| crystal | symmetry | functional | result |
|---|---|---|---|
| hexagonal close-packed ruthenium | - | PBEsol | unit cell volume 26.59 Å³; number of atoms in the cell 2 |
| Ti₄PbC₂Se | P6̄m2 | PET-OMat-S (machine-learned potential) | unit cell volume 117.4 Å³; number of formula units Z 1 |
| Ca₂LaSbO₆ | Pc | r2SCAN | conventional cell volume 273.0 Å³; number of atoms in the cell 20 |
| CaNa₂ZrS₄ | Pc | PBEsol | conventional cell volume 333.8 Å³; number of atoms in the cell 16 |